Calculated properties

zinc selenide by HSE06 hybrid DFT → volume of the unit cell 185.4 Å³, number of formula units Z 4, volume per atom 23.18 Å³
AuBaSi (space group P-6m2) by HSE06 hybrid DFT → volume of the unit cell 81.85 Å³, number of atoms in the cell 3
TaW3S2Se4Te2 (space group P3m1) by rev-vdW-DF2 → volume of the unit cell (Z = 1) 256.1 Å³, volume per atom 21.34 Å³
PdFeSc2 (space group P4/mmm) by MACE-MPA-0 (machine-learned potential) → volume of the unit cell 66.06 Å³, number of atoms in the cell 4
C18H18O2S2 (space group P21/c) by r2SCAN+rVV10 → volume of the unit cell 776.0 Å³, number of atoms in the cell 80, volume per atom 9.700 Å³
Ge5C (space group P3m1) by DFT (PBE) → volume of the unit cell (Z = 1) 120.6 Å³, volume per atom 20.10 Å³
AlB5P6 (space group Cm) by GFN1-xTB (tight binding) → volume of the unit cell 322.9 Å³, number of formula units Z 2, volume per atom 13.45 Å³
V5Nb3O20 (space group P4) by r2SCAN meta-GGA → volume of the unit cell 361.5 Å³, number of atoms in the cell 28
Ni3PdFe2Mn2 (space group P4/mmm) by PET-OMat-S (machine-learned potential) → volume of the unit cell (Z = 1) 99.10 Å³
AlGa2InAs4 (space group Amm2) by HSE06 hybrid DFT → volume of the unit cell 388.4 Å³, number of atoms in the cell 16, volume per atom 24.27 Å³
PdCaH6 (space group R-3m) by PET-MAD-S 1.6 (machine-learned potential) → volume of the unit cell (hexagonal axes) 222.1 Å³, number of atoms in the cell 24
Ga2AlN3 (space group Imm2) by DFT (PBEsol) → volume of the unit cell (Z = 2) 132.8 Å³, volume per atom 11.06 Å³